DFT results

Crystal	Symmetry	Functional	Remark	Total spin moment per formula unit [μB]
Ba<sub>4</sub>Mg<sub>3</sub>Zn	Pmm2	r²SCAN	-	0.73
Ba<sub>7</sub>Fe<sub>7</sub>F<sub>34</sub>	C2/m	r2SCAN+U	the magnetic order is undecided	6.00
KCeGa<sub>8</sub>	Cmmm	r²SCAN	-	0.00
FeNi<sub>6</sub>Rh	P-6m2	r²SCAN	-	8.71
P<sub>2</sub>O<sub>5</sub>	Fdd2	r²SCAN	-	0.00
Pd<sub>3</sub>Fe<sub>2</sub>Co	Cm	PBEsol	another spin order may be lower	8.40
NbO<sub>2</sub>	P-1	r2SCANh	-	0.00
Co<sub>2</sub>Pd	P-3m1	LDA	-	3.72
Ni<sub>9</sub>S<sub>8</sub>	Fm-3m	r2SCAN+rVV10	-	4.74
TiCr<sub>2</sub>Ir<sub>3</sub>	P4/mmm	r²SCAN	-	3.41
EuAuSb	P63/mmc	PBE0	-	6.98
Sr2B	I4/mmm	r²SCAN	the magnetic order is undecided	0.27
BaInAs	Pnma	r2SCAN+rVV10	-	0.00
ZnIn<sub>2</sub>S<sub>4</sub>	I-4	HSE06	-	0.00
Hf<sub>2</sub>MoB<sub>6</sub>	R-3m	r²SCAN	-	0.00
KAt	Pm-3m	r2SCAN+rVV10	-	0.00
Zr<sub>2</sub>CO<sub>2</sub>	P2<sub>1</sub>/m	r2SCAN+rVV10	-	0.00
Rb<sub>3</sub>Li<sub>5</sub>GeO<sub>6</sub>	Cccm	r²SCAN	-	0.00
YHfFe<sub>2</sub>Co<sub>2</sub>	Imm2	PBE	another spin order may be lower	4.94
Ru5Co7	P3m1	PBEsol	another spin order may be lower	10.07
CaNi<sub>4</sub>Sn<sub>2</sub>	I4/mcm	PBE	-	0.00
Sc5SiSe5	Cm	r²SCAN	-	0.00
Ca<sub>2</sub>GeO<sub>4</sub>	P2<sub>1</sub>/c	r²SCAN	-	0.00
BiIBr<sub>3</sub>	F222	r²SCAN	-	0.00
Re<sub>3</sub>C	P6<sub>3</sub>/mmc	r²SCAN	-	0.00
UFeAl	P-62m	PBEsol+SOC	doubtful	0.31
LiMgPtIn	F-43m	r2SCAN+rVV10	-	0.00
KMnZrF7	Cmcm	PBE	-	0.00
Ca<sub>2</sub>MgMn<sub>3</sub>	Ama2	PBE	-	0.00
Cu3Au-type Pt<sub>3</sub>In	-	r²SCAN	-	0.00
Cs2IrBr6	Fm-3m	r2SCAN+rVV10	-	1.00
HfMnIr<sub>2</sub>	Fm-3m	PBE	-	4.89